tetragonal Ti2Ni3Al (space group #123)
functional: GGA-PBEsol
average volume per atom: 12.7 Å³/atom